Simulation summary

orthorhombic titanium orthosilicate (TiSiO4) (C222_1) by SevenNet-0+D3(BJ) (machine-learned potential) -> unit-cell volume 497.8 Å³, number of atoms in the cell 24
hexagonal TiFe6Ge4Si2 (P6/mmm) by DFT (PBEsol) (remark: doubtful) -> volume of the conventional unit cell 162.3 Å³, number of formula units Z 1
Mn2Fe2PbO8 (P21/c) by PBE+U -> conventional cell volume (Z = 2) 322.9 Å³
TiNbSb (I4/mmm) by PET-OMat-S (machine-learned potential) -> unit cell volume (Z = 4) 237.6 Å³, volume per atom 19.80 Å³
orthorhombic SiGe (Pmma) by DFT (PBEsol) -> conventional cell volume 85.11 Å³, number of formula units Z 2
zinc blende indium phosphide by GFN1-xTB (tight binding) -> cell volume V (Z = 4) 213.3 Å³
tetragonal Ca2MnNiO6 (P4/mmm) by SevenNet-l3i5 (machine-learned potential) -> volume of the conventional unit cell (Z = 1) 109.9 Å³
cubic Mo2ZnO4 (Fd-3m) by r2SCAN meta-GGA -> unit cell volume (Z = 8) 622.0 Å³
rhombohedral In5GaAlN7 (R3m) by PET-MAD-S 1.6 (machine-learned potential) -> unit-cell volume (hexagonal axes) 483.2 Å³, number of formula units Z 3
cubic KAu3S2 (P2_13) by HSEsol -> volume of the conventional unit cell 768.7 Å³, number of formula units Z 4, volume per atom 32.03 Å³
tetragonal LaCoBN (P4/nmm) by r2SCAN meta-GGA -> volume of the unit cell (8 atoms) 102.1 Å³
rhombohedral Ce2SbP (R-3m) by DFT (PBE) -> unit-cell volume (hexagonal axes) 338.2 Å³, number of formula units Z 3